Computed values

tetragonal Ba2RhZn3Ge4 (space group P-4m2) / r²SCAN / interband part of Im ε(ω) at a photon energy of 0.5 eV 50 / interband part of Im ε(ω) at a photon energy of 0.75 eV 51 / interband part of Im ε(ω) at a photon energy of 1 eV 36 / interband part of Im ε(ω) at a photon energy of 1.25 eV 18 / interband part of Im ε(ω) at a photon energy of 1.5 eV 19 / interband part of Im ε(ω) at a photon energy of 2 eV 15
monoclinic FrPdPo (space group C2/m) / r2SCAN+rVV10 / interband part of Im ε(ω) at a photon energy of 0.5 eV 1.4 / interband part of Im ε(ω) at a photon energy of 0.75 eV 4.0 / interband part of Im ε(ω) at a photon energy of 1 eV 4.4 / interband part of Im ε(ω) at a photon energy of 1.25 eV 2.3 / interband part of Im ε(ω) at a photon energy of 1.5 eV 1.8 / interband part of Im ε(ω) at a photon energy of 2 eV 1.8
Mo2AlSi3 (space group P4mm) / r²SCAN / interband part of Im ε(ω) at a photon energy of 0.5 eV 21 / interband part of Im ε(ω) at a photon energy of 0.75 eV 13 / interband part of Im ε(ω) at a photon energy of 1 eV 7.3 / interband part of Im ε(ω) at a photon energy of 1.25 eV 9.2 / interband part of Im ε(ω) at a photon energy of 1.5 eV 9.7 / interband part of Im ε(ω) at a photon energy of 2 eV 9.2
Sr2Pt4Zn3Ga (space group P-4m2) / r²SCAN / interband part of Im ε(ω) at a photon energy of 0.5 eV 59 / interband part of Im ε(ω) at a photon energy of 0.75 eV 43 / interband part of Im ε(ω) at a photon energy of 1 eV 36 / interband part of Im ε(ω) at a photon energy of 1.25 eV 32 / interband part of Im ε(ω) at a photon energy of 1.5 eV 26 / interband part of Im ε(ω) at a photon energy of 2 eV 18
tetragonal Sr2Ni4GeP3 (space group P-4m2) / r²SCAN / interband part of Im ε(ω) at a photon energy of 0.5 eV 55 / interband part of Im ε(ω) at a photon energy of 0.75 eV 34 / interband part of Im ε(ω) at a photon energy of 1 eV 23 / interband part of Im ε(ω) at a photon energy of 1.25 eV 18 / interband part of Im ε(ω) at a photon energy of 1.5 eV 11 / interband part of Im ε(ω) at a photon energy of 2 eV 9.7
tetragonal TiV2Cr (space group P4/mmm) / r²SCAN / interband part of Im ε(ω) at a photon energy of 3 eV 26 / interband part of Im ε(ω) at a photon energy of 5 eV 7.8
orthorhombic ZrTiRh2 (space group Cmcm) / r²SCAN / interband part of Im ε(ω) at a photon energy of 0.5 eV 49 / interband part of Im ε(ω) at a photon energy of 0.75 eV 37 / interband part of Im ε(ω) at a photon energy of 1 eV 35 / interband part of Im ε(ω) at a photon energy of 1.25 eV 33 / interband part of Im ε(ω) at a photon energy of 1.5 eV 28 / interband part of Im ε(ω) at a photon energy of 2 eV 22
monoclinic Y3AsTe2 (space group C2/m) / r2SCAN+rVV10 / interband part of Im ε(ω) at a photon energy of 0.5 eV 16 / interband part of Im ε(ω) at a photon energy of 0.75 eV 12 / interband part of Im ε(ω) at a photon energy of 1 eV 12 / interband part of Im ε(ω) at a photon energy of 1.25 eV 11 / interband part of Im ε(ω) at a photon energy of 1.5 eV 5.3 / interband part of Im ε(ω) at a photon energy of 2 eV 3.0
Hf3Po2 (space group I4/mmm) / r2SCAN+rVV10 / interband part of Im ε(ω) at a photon energy of 3 eV 14 / interband part of Im ε(ω) at a photon energy of 5 eV 11
tetragonal La2Ir4PdGe3 (space group P-4m2) / r²SCAN / interband part of Im ε(ω) at a photon energy of 0.5 eV 81 / interband part of Im ε(ω) at a photon energy of 0.75 eV 32 / interband part of Im ε(ω) at a photon energy of 1 eV 29 / interband part of Im ε(ω) at a photon energy of 1.25 eV 30 / interband part of Im ε(ω) at a photon energy of 1.5 eV 30 / interband part of Im ε(ω) at a photon energy of 2 eV 18
tetragonal Ni2AgGa (space group P4/mmm) / r²SCAN / interband part of Im ε(ω) at a photon energy of 3 eV 12 / interband part of Im ε(ω) at a photon energy of 5 eV 6.5
trigonal RhIr2 (space group P-3m1) / r²SCAN / interband part of Im ε(ω) at a photon energy of 3 eV 16 / interband part of Im ε(ω) at a photon energy of 5 eV 4.5
rhombohedral Y2Zn16In (space group R3m) / r²SCAN / interband part of Im ε(ω) at a photon energy of 0.5 eV 58 / interband part of Im ε(ω) at a photon energy of 0.75 eV 54 / interband part of Im ε(ω) at a photon energy of 1 eV 45 / interband part of Im ε(ω) at a photon energy of 1.25 eV 34 / interband part of Im ε(ω) at a photon energy of 1.5 eV 34 / interband part of Im ε(ω) at a photon energy of 2 eV 34
orthorhombic TbSnGe (space group Cmcm) / r²SCAN / interband part of Im ε(ω) at a photon energy of 0.5 eV 58 / interband part of Im ε(ω) at a photon energy of 0.75 eV 36 / interband part of Im ε(ω) at a photon energy of 1 eV 21 / interband part of Im ε(ω) at a photon energy of 1.25 eV 20 / interband part of Im ε(ω) at a photon energy of 1.5 eV 20 / interband part of Im ε(ω) at a photon energy of 2 eV 16
hexagonal LaWGe3 (space group P63/mmc) / r²SCAN / interband part of Im ε(ω) at a photon energy of 0.5 eV 33 / interband part of Im ε(ω) at a photon energy of 0.75 eV 38 / interband part of Im ε(ω) at a photon energy of 1 eV 29 / interband part of Im ε(ω) at a photon energy of 1.25 eV 27 / interband part of Im ε(ω) at a photon energy of 1.5 eV 17 / interband part of Im ε(ω) at a photon energy of 2 eV 18
monoclinic La6RhSe3S2 (space group C2/m) / r2SCAN+rVV10 / interband part of Im ε(ω) at a photon energy of 0.5 eV 55 / interband part of Im ε(ω) at a photon energy of 0.75 eV 30 / interband part of Im ε(ω) at a photon energy of 1 eV 20 / interband part of Im ε(ω) at a photon energy of 1.25 eV 11 / interband part of Im ε(ω) at a photon energy of 1.5 eV 6.8 / interband part of Im ε(ω) at a photon energy of 2 eV 4.1
TaCrP (space group P4/nmm) / r²SCAN / interband part of Im ε(ω) at a photon energy of 3 eV 20 / interband part of Im ε(ω) at a photon energy of 5 eV 7.5
MgZrAgIn (space group Pmmm) / r²SCAN / interband part of Im ε(ω) at a photon energy of 3 eV 12 / interband part of Im ε(ω) at a photon energy of 5 eV 11
hexagonal Co2Ir (space group P6/mmm) / r²SCAN / interband part of Im ε(ω) at a photon energy of 3 eV 20 / interband part of Im ε(ω) at a photon energy of 5 eV 6.2
orthorhombic TaCoRhCu (space group Pmmm) / r²SCAN / interband part of Im ε(ω) at a photon energy of 3 eV 31 / interband part of Im ε(ω) at a photon energy of 5 eV 9.7
hexagonal RhIn6Bi2 (space group P-62m) / r2SCAN+rVV10 / interband part of Im ε(ω) at a photon energy of 0.5 eV 102 / interband part of Im ε(ω) at a photon energy of 0.75 eV 85 / interband part of Im ε(ω) at a photon energy of 1 eV 55 / interband part of Im ε(ω) at a photon energy of 1.25 eV 51 / interband part of Im ε(ω) at a photon energy of 1.5 eV 41 / interband part of Im ε(ω) at a photon energy of 2 eV 29
tetragonal Mn2TaGe (space group I4/mmm) / r²SCAN / interband part of Im ε(ω) at a photon energy of 0.5 eV 62 / interband part of Im ε(ω) at a photon energy of 0.75 eV 46 / interband part of Im ε(ω) at a photon energy of 1 eV 38 / interband part of Im ε(ω) at a photon energy of 1.25 eV 38 / interband part of Im ε(ω) at a photon energy of 1.5 eV 37 / interband part of Im ε(ω) at a photon energy of 2 eV 26
cubic MgTiRhPd (space group F-43m) / r²SCAN / interband part of Im ε(ω) at a photon energy of 3 eV 14 / interband part of Im ε(ω) at a photon energy of 5 eV 7.3
orthorhombic TiMoGe (space group Pmmn) / r²SCAN / interband part of Im ε(ω) at a photon energy of 0.5 eV 64 / interband part of Im ε(ω) at a photon energy of 0.75 eV 48 / interband part of Im ε(ω) at a photon energy of 1 eV 38 / interband part of Im ε(ω) at a photon energy of 1.25 eV 32 / interband part of Im ε(ω) at a photon energy of 1.5 eV 31 / interband part of Im ε(ω) at a photon energy of 2 eV 23
orthorhombic Sc3Pd4Ge4 (space group Immm) / r²SCAN / interband part of Im ε(ω) at a photon energy of 3 eV 15 / interband part of Im ε(ω) at a photon energy of 5 eV 7.7
ScPd6In (space group P4/mmm) / r²SCAN / interband part of Im ε(ω) at a photon energy of 0.5 eV 55 / interband part of Im ε(ω) at a photon energy of 0.75 eV 36 / interband part of Im ε(ω) at a photon energy of 1 eV 27 / interband part of Im ε(ω) at a photon energy of 1.25 eV 27 / interband part of Im ε(ω) at a photon energy of 1.5 eV 21 / interband part of Im ε(ω) at a photon energy of 2 eV 29
orthorhombic Sc6Ru2Al (space group Immm) / r²SCAN / interband part of Im ε(ω) at a photon energy of 0.5 eV 73 / interband part of Im ε(ω) at a photon energy of 0.75 eV 49 / interband part of Im ε(ω) at a photon energy of 1 eV 41 / interband part of Im ε(ω) at a photon energy of 1.25 eV 35 / interband part of Im ε(ω) at a photon energy of 1.5 eV 31 / interband part of Im ε(ω) at a photon energy of 2 eV 22
CaY2AgAu2Al3 (space group Amm2) / r²SCAN / interband part of Im ε(ω) at a photon energy of 0.5 eV 52 / interband part of Im ε(ω) at a photon energy of 0.75 eV 34 / interband part of Im ε(ω) at a photon energy of 1 eV 26 / interband part of Im ε(ω) at a photon energy of 1.25 eV 25 / interband part of Im ε(ω) at a photon energy of 1.5 eV 26 / interband part of Im ε(ω) at a photon energy of 2 eV 16
tetragonal La3RuTe2 (space group I4/mmm) / r2SCAN+rVV10 / interband part of Im ε(ω) at a photon energy of 0.5 eV 8.6 / interband part of Im ε(ω) at a photon energy of 0.75 eV 14 / interband part of Im ε(ω) at a photon energy of 1 eV 6.2 / interband part of Im ε(ω) at a photon energy of 1.25 eV 4.4 / interband part of Im ε(ω) at a photon energy of 1.5 eV 3.8 / interband part of Im ε(ω) at a photon energy of 2 eV 4.4
trigonal Mg3ZrCu8 (space group P3m1) / r²SCAN / interband part of Im ε(ω) at a photon energy of 3 eV 8.5 / interband part of Im ε(ω) at a photon energy of 5 eV 6.2
tetragonal BaZn2GeSi (space group I4mm) / r²SCAN / interband part of Im ε(ω) at a photon energy of 3 eV 20 / interband part of Im ε(ω) at a photon energy of 5 eV 6.7
hexagonal BaMgGa4 (space group P6/mmm) / r²SCAN / interband part of Im ε(ω) at a photon energy of 3 eV 11 / interband part of Im ε(ω) at a photon energy of 5 eV 5.8